DFT (PBE) gives B2 YAu a cell volume V of 46.79 Å³ and a number of formula units Z of 1.
DFT (r2SCAN) predicts that ZrTa2O7 (Pnna) has a cell volume V of 492.0 Å³ and a number of atoms in the cell of 40.
DFT (r2SCAN) gives Mo11Rh (Immm) a cell volume V (24 atoms) of 372.2 Å³.
DFT (r2SCAN) predicts that PrSbO4 (P21/c) has a cell volume V of 325.0 Å³ and a number of formula units Z of 4.
r²SCAN+rVV10 gives Y2NiRhI (P-6m2) a cell volume V of 118.9 Å³, a number of formula units Z of 1 and a volume per atom of 23.78 Å³.
DFT (r2SCAN) gives BaAl2PtAu (I4mm) a cell volume V of 225.2 Å³, a number of formula units Z of 2 and a volume per atom of 22.52 Å³.
PET-MAD-S 1.6 (machine-learned potential) predicts that CdAlPd2 (Fm-3m) has a cell volume V (Z = 4) of 250.7 Å³.
PET-OMAD-S (machine-learned potential) gives Li2CuVS4 (P-42m) a cell volume V (8 atoms) of 184.1 Å³.
GAM predicts that MgCd2ZnSe4 (P-42m) has a cell volume V of 229.8 Å³ and a number of formula units Z of 1.
DFT (PBEsol) gives fluorite-type mercuric fluoride a cell volume V of 170.8 Å³, a number of atoms in the cell of 12 and a volume per atom of 14.23 Å³.
r²SCAN+rVV10 predicts that GeF2 (Pnma) has a cell volume V of 185.2 Å³, a number of atoms in the cell of 12 and a volume per atom of 15.43 Å³.
DFT (r2SCAN) gives Ca2MgRh3 (P63/mmc) a cell volume V of 221.9 Å³, a number of atoms in the cell of 12 and a volume per atom of 18.49 Å³.